Simulation summary

Calculations on Sn₄Au₃Co (P-3m1) with HSE06 hybrid DFT yield a cell volume of 167.0 Å³ and a number of atoms in the cell of 8.